Sr5Ge7 in P-62m by DFT-r2SCAN => plasma energy ħω_p 2.40 eV, square root of the mean-square Fermi velocity 4.42 ×10⁵ m/s, ρ·λ 39.4 ×10⁻¹⁶ Ω m², lowest plasma frequency ω_p 1.15 eV, ħω_p (max) 3.82 eV, ρ × λ (best axis) 16.3 ×10⁻¹⁶ Ω m²
VFe3Si4 in R3 by DFT-r2SCAN => plasma energy ħω_p 1.29 eV, square root of the mean-square Fermi velocity 1.27 ×10⁵ m/s, ρ·λ 40.8 ×10⁻¹⁶ Ω m², lowest plasma frequency ω_p 1.07 eV, ħω_p (max) 1.39 eV, ρ × λ (best axis) 35.3 ×10⁻¹⁶ Ω m²
Y2FeIr4P3 in P-4m2 by DFT-r2SCAN => plasma energy ħω_p 2.34 eV, square root of the mean-square Fermi velocity 3.98 ×10⁵ m/s, ρ·λ 38.5 ×10⁻¹⁶ Ω m², lowest plasma frequency ω_p 0.69 eV, ħω_p (max) 2.82 eV, ρ × λ (best axis) 26.9 ×10⁻¹⁶ Ω m²
YPd4CuSn2 in R-3m by DFT-r2SCAN => plasma energy ħω_p 5.18 eV, square root of the mean-square Fermi velocity 6.43 ×10⁵ m/s, ρ·λ 12.4 ×10⁻¹⁶ Ω m², lowest plasma frequency ω_p 3.74 eV, ħω_p (max) 5.77 eV, ρ × λ (best axis) 10.3 ×10⁻¹⁶ Ω m²
Sc2ZrPdCu2Al3 in Amm2 by DFT-r2SCAN => plasma energy ħω_p 3.41 eV, square root of the mean-square Fermi velocity 3.41 ×10⁵ m/s, ρ·λ 15.4 ×10⁻¹⁶ Ω m², lowest plasma frequency ω_p 3.10 eV, ħω_p (max) 3.85 eV, ρ × λ (best axis) 11.7 ×10⁻¹⁶ Ω m²
Sc2RhPtGa4 in Amm2 by DFT-r2SCAN => plasma energy ħω_p 4.54 eV, square root of the mean-square Fermi velocity 5.09 ×10⁵ m/s, ρ·λ 13.0 ×10⁻¹⁶ Ω m², lowest plasma frequency ω_p 3.97 eV, ħω_p (max) 5.11 eV, ρ × λ (best axis) 10.3 ×10⁻¹⁶ Ω m²
BaRu2Ga3 in Cmcm by DFT-r2SCAN => plasma energy ħω_p 2.83 eV, square root of the mean-square Fermi velocity 3.32 ×10⁵ m/s, ρ·λ 22.0 ×10⁻¹⁶ Ω m², lowest plasma frequency ω_p 2.64 eV, ħω_p (max) 3.13 eV, ρ × λ (best axis) 17.2 ×10⁻¹⁶ Ω m²
Ti5Sn3B in P6_3/mcm by DFT-r2SCAN => plasma energy ħω_p 2.60 eV, square root of the mean-square Fermi velocity 2.46 ×10⁵ m/s, ρ·λ 19.5 ×10⁻¹⁶ Ω m², lowest plasma frequency ω_p 1.73 eV, ħω_p (max) 3.78 eV, ρ × λ (best axis) 9.60 ×10⁻¹⁶ Ω m²
Ta2CSeS in P3m1 by r²SCAN+rVV10 => plasma energy ħω_p 3.47 eV, square root of the mean-square Fermi velocity 6.46 ×10⁵ m/s, ρ·λ 27.7 ×10⁻¹⁶ Ω m², lowest plasma frequency ω_p 0.78 eV, ħω_p (max) 4.22 eV, ρ × λ (best axis) 18.8 ×10⁻¹⁶ Ω m²
La4AuC in C2/c by DFT-r2SCAN => plasma energy ħω_p 2.05 eV, square root of the mean-square Fermi velocity 2.16 ×10⁵ m/s, ρ·λ 27.2 ×10⁻¹⁶ Ω m², lowest plasma frequency ω_p 1.90 eV, ħω_p (max) 2.15 eV, ρ × λ (best axis) 25.0 ×10⁻¹⁶ Ω m²
Ti6Co5Rh in Immm by DFT-r2SCAN => plasma energy ħω_p 3.69 eV, square root of the mean-square Fermi velocity 3.37 ×10⁵ m/s, ρ·λ 12.9 ×10⁻¹⁶ Ω m², lowest plasma frequency ω_p 3.52 eV, ħω_p (max) 3.85 eV, ρ × λ (best axis) 11.6 ×10⁻¹⁶ Ω m²
NaAg2Cl4 in Imma by r²SCAN+rVV10 => plasma energy ħω_p 1.97 eV, square root of the mean-square Fermi velocity 2.66 ×10⁵ m/s, ρ·λ 37.3 ×10⁻¹⁶ Ω m², lowest plasma frequency ω_p 1.44 eV, ħω_p (max) 2.71 eV, ρ × λ (best axis) 21.3 ×10⁻¹⁶ Ω m²
Ca3InGa2 in P4/mmm by DFT-r2SCAN => plasma energy ħω_p 6.11 eV, square root of the mean-square Fermi velocity 9.31 ×10⁵ m/s, ρ·λ 12.5 ×10⁻¹⁶ Ω m², lowest plasma frequency ω_p 6.05 eV, ħω_p (max) 6.23 eV, ρ × λ (best axis) 12.3 ×10⁻¹⁶ Ω m²
La2Pd9Al in Cmmm by DFT-r2SCAN => plasma energy ħω_p 3.57 eV, square root of the mean-square Fermi velocity 4.68 ×10⁵ m/s, ρ·λ 19.0 ×10⁻¹⁶ Ω m², lowest plasma frequency ω_p 3.02 eV, ħω_p (max) 4.15 eV, ρ × λ (best axis) 14.2 ×10⁻¹⁶ Ω m²
Sr2Ir3PdAs4 in P-4m2 by DFT-r2SCAN => plasma energy ħω_p 3.74 eV, square root of the mean-square Fermi velocity 5.06 ×10⁵ m/s, ρ·λ 18.5 ×10⁻¹⁶ Ω m², lowest plasma frequency ω_p 2.02 eV, ħω_p (max) 4.35 eV, ρ × λ (best axis) 13.8 ×10⁻¹⁶ Ω m²
Zr2Pd4Al3 in C2/m by DFT-r2SCAN => plasma energy ħω_p 3.08 eV, square root of the mean-square Fermi velocity 3.61 ×10⁵ m/s, ρ·λ 20.1 ×10⁻¹⁶ Ω m², lowest plasma frequency ω_p 2.86 eV, ħω_p (max) 3.27 eV, ρ × λ (best axis) 17.3 ×10⁻¹⁶ Ω m²
C36 NbZn2 in P6_3/mmc by DFT-r2SCAN => plasma energy ħω_p 2.49 eV, square root of the mean-square Fermi velocity 3.61 ×10⁵ m/s, ρ·λ 31.6 ×10⁻¹⁶ Ω m², lowest plasma frequency ω_p 2.48 eV, ħω_p (max) 2.52 eV, ρ × λ (best axis) 30.1 ×10⁻¹⁶ Ω m²
HfNb2In in P4/mmm by DFT-r2SCAN => plasma energy ħω_p 4.36 eV, square root of the mean-square Fermi velocity 3.88 ×10⁵ m/s, ρ·λ 11.1 ×10⁻¹⁶ Ω m², lowest plasma frequency ω_p 3.72 eV, ħω_p (max) 4.65 eV, ρ × λ (best axis) 10.1 ×10⁻¹⁶ Ω m²
La2Ni3OsSi4 in P-4m2 by DFT-r2SCAN => plasma energy ħω_p 3.57 eV, square root of the mean-square Fermi velocity 4.65 ×10⁵ m/s, ρ·λ 18.5 ×10⁻¹⁶ Ω m², lowest plasma frequency ω_p 1.57 eV, ħω_p (max) 4.23 eV, ρ × λ (best axis) 13.2 ×10⁻¹⁶ Ω m²
Ir4AlB3 in Pmmm by DFT-r2SCAN => plasma energy ħω_p 4.97 eV, square root of the mean-square Fermi velocity 7.48 ×10⁵ m/s, ρ·λ 15.5 ×10⁻¹⁶ Ω m², lowest plasma frequency ω_p 4.08 eV, ħω_p (max) 5.67 eV, ρ × λ (best axis) 11.6 ×10⁻¹⁶ Ω m²
MAX-phase Zr2InN by DFT-r2SCAN => plasma energy ħω_p 3.65 eV, square root of the mean-square Fermi velocity 4.68 ×10⁵ m/s, ρ·λ 18.7 ×10⁻¹⁶ Ω m², lowest plasma frequency ω_p 3.36 eV, ħω_p (max) 3.78 eV, ρ × λ (best axis) 18.2 ×10⁻¹⁶ Ω m²
YRuPdGe2 in I-4m2 by DFT-r2SCAN => plasma energy ħω_p 3.90 eV, square root of the mean-square Fermi velocity 4.54 ×10⁵ m/s, ρ·λ 16.9 ×10⁻¹⁶ Ω m², lowest plasma frequency ω_p 3.32 eV, ħω_p (max) 4.85 eV, ρ × λ (best axis) 12.1 ×10⁻¹⁶ Ω m²
SrPt6Ga12 in R-3m by DFT-r2SCAN => plasma energy ħω_p 2.02 eV, square root of the mean-square Fermi velocity 4.12 ×10⁵ m/s, ρ·λ 54.1 ×10⁻¹⁶ Ω m², lowest plasma frequency ω_p 1.95 eV, ħω_p (max) 2.05 eV, ρ × λ (best axis) 52.6 ×10⁻¹⁶ Ω m²
Ce4ReBr5 in C2/m by r²SCAN+U => plasma energy ħω_p 1.29 eV, square root of the mean-square Fermi velocity 2.49 ×10⁵ m/s, ρ·λ 80.5 ×10⁻¹⁶ Ω m², lowest plasma frequency ω_p 0.24 eV, ħω_p (max) 2.03 eV, ρ × λ (best axis) 34.7 ×10⁻¹⁶ Ω m²
La8NiAu2 in C2/m by DFT-r2SCAN => plasma energy ħω_p 2.36 eV, square root of the mean-square Fermi velocity 2.74 ×10⁵ m/s, ρ·λ 25.8 ×10⁻¹⁶ Ω m², lowest plasma frequency ω_p 2.10 eV, ħω_p (max) 2.51 eV, ρ × λ (best axis) 23.9 ×10⁻¹⁶ Ω m²
Pd8GaSb2 in Immm by DFT-r2SCAN => plasma energy ħω_p 4.34 eV, square root of the mean-square Fermi velocity 6.27 ×10⁵ m/s, ρ·λ 17.2 ×10⁻¹⁶ Ω m², lowest plasma frequency ω_p 3.82 eV, ħω_p (max) 4.94 eV, ρ × λ (best axis) 13.7 ×10⁻¹⁶ Ω m²
Nb3Mo4 in R-3 by DFT-r2SCAN => plasma energy ħω_p 7.65 eV, square root of the mean-square Fermi velocity 8.36 ×10⁵ m/s, ρ·λ 7.28 ×10⁻¹⁶ Ω m², lowest plasma frequency ω_p 7.58 eV, ħω_p (max) 7.80 eV, ρ × λ (best axis) 6.94 ×10⁻¹⁶ Ω m²
Sc5CoAg2 in Pbam by DFT-r2SCAN => plasma energy ħω_p 2.15 eV, square root of the mean-square Fermi velocity 2.11 ×10⁵ m/s, ρ·λ 24.4 ×10⁻¹⁶ Ω m², lowest plasma frequency ω_p 1.68 eV, ħω_p (max) 2.72 eV, ρ × λ (best axis) 16.1 ×10⁻¹⁶ Ω m²
MgPd6Sb2 in P-62m by DFT-r2SCAN => plasma energy ħω_p 4.18 eV, square root of the mean-square Fermi velocity 5.63 ×10⁵ m/s, ρ·λ 17.1 ×10⁻¹⁶ Ω m², lowest plasma frequency ω_p 3.85 eV, ħω_p (max) 4.77 eV, ρ × λ (best axis) 12.8 ×10⁻¹⁶ Ω m²
SnSbTe4 in C2/m by r²SCAN+rVV10 => plasma energy ħω_p 5.60 eV, square root of the mean-square Fermi velocity 8.61 ×10⁵ m/s, ρ·λ 14.2 ×10⁻¹⁶ Ω m², lowest plasma frequency ω_p 2.51 eV, ħω_p (max) 6.84 eV, ρ × λ (best axis) 9.99 ×10⁻¹⁶ Ω m²
LaMg3Co in P2_1/m by DFT-r2SCAN => plasma energy ħω_p 2.39 eV, square root of the mean-square Fermi velocity 3.18 ×10⁵ m/s, ρ·λ 29.5 ×10⁻¹⁶ Ω m², lowest plasma frequency ω_p 1.84 eV, ħω_p (max) 3.10 eV, ρ × λ (best axis) 18.5 ×10⁻¹⁶ Ω m²
CaHfIr2Al in I-4m2 by DFT-r2SCAN => plasma energy ħω_p 3.71 eV, square root of the mean-square Fermi velocity 4.86 ×10⁵ m/s, ρ·λ 18.4 ×10⁻¹⁶ Ω m², lowest plasma frequency ω_p 3.51 eV, ħω_p (max) 4.09 eV, ρ × λ (best axis) 14.8 ×10⁻¹⁶ Ω m²